compound & symmetry & theory & net moment [μB per atom] \\
\hline
Mn2AlTe4 & I-4 & r2SCAN & 1.29 \\